At the r²SCAN level, platinum monoboride (P4/nmm) shows a cell volume of 46.68 Å³ and a number of atoms in the cell of 4.
At the r²SCAN level, Mg2GeSiN4 (P2_1) shows a volume of the unit cell of 178.4 Å³ and a number of formula units Z of 2.
According to GGA-PBEsol, SrHfO3 (P4mm) has a volume of the unit cell (Z = 1) of 69.41 Å³ and a volume per atom of 13.88 Å³.
According to GGA-PBE, rock-salt magnesium selenide (Fm-3m) has a volume of the unit cell (Z = 4) of 166.7 Å³.
At the HSE level, ZrCoCu4 (F-43m) (remark: doubtful) shows a unit cell volume of 329.8 Å³ and a number of formula units Z of 4.
At the rev-vdW-DF2 level, WZrTe4 (P-6m2) shows a unit-cell volume (Z = 1) of 165.7 Å³.
At the r²SCAN level, Au2SnBi (P-6m2) shows a cell volume V of 98.00 Å³ and a number of atoms in the cell of 4.
According to PET-OMat-S (machine-learned potential), ZrVRu2 (P4/mmm) has a conventional cell volume of 62.31 Å³ and a number of atoms in the cell of 4.
According to GGA-PBEsol, bcc copper has a volume of the unit cell (2 atoms) of 23.00 Å³.
According to BLYP, scandium orthoniobate (C2/m) has a unit cell volume of 345.8 Å³, a number of formula units Z of 4 and a volume per atom of 14.41 Å³.
At the optB88-vdW level, silver tetraiodocadmate (P-42m) shows a cell volume V of 270.9 Å³ and a number of formula units Z of 1.
According to revPBE, Pb2HfSnO6 (Fm-3m) has a unit cell volume (40 atoms) of 584.1 Å³ and a volume per atom of 14.60 Å³.
According to PET-OMAD-S (machine-learned potential), YLu3B4 (Cm) has a unit cell volume (16 atoms) of 257.1 Å³.
According to r²SCAN+rVV10, Ba6HfTi5O18 (Amm2) has a volume of the conventional unit cell (Z = 2) of 792.0 Å³.
At the r²SCAN level, TiMoWO9 (P4mm) shows a unit cell volume of 168.7 Å³ and a number of formula units Z of 1.
At the GGA-PBEsol level, Li2SrSnTeSe3 (Cm) shows a cell volume V (16 atoms) of 418.5 Å³.
According to PET-OMat-S (machine-learned potential), Ta2Si3C2Ge3 (R3m) has a conventional cell volume (hexagonal axes) of 486.8 Å³ and a number of formula units Z of 3.
According to r²SCAN+rVV10, In(IO3)2(OH)·H2O (P-1) has a unit cell volume (28 atoms) of 348.9 Å³.
According to r²SCAN, LiAuSn (P6_3/mmc) has a conventional cell volume of 116.1 Å³, a number of formula units Z of 2 and a volume per atom of 19.35 Å³.
At the r²SCAN level, zircon-type ScAsO4 (I41/amd) shows a cell volume (Z = 4) of 276.7 Å³.
At the MACE-MPA-0 (machine-learned potential) level, YTiInGa (F-43m) (remark: not the ground state) shows a volume of the conventional unit cell of 346.0 Å³ and a number of atoms in the cell of 16.
According to SG4, Sn3CSi2 (Imm2) (remark: doubtful: it relaxed to a cell whose proportions differ from the given one's by over 8%) has a volume of the conventional unit cell of 258.0 Å³ and a number of formula units Z of 2.
At the r²SCAN level, PtSTe (F-43m) shows a unit cell volume of 1209 Å³, a number of atoms in the cell of 48 and a volume per atom of 25.18 Å³.
According to r²SCAN, MgGa2 (P-62m) has a cell volume V (6 atoms) of 111.4 Å³.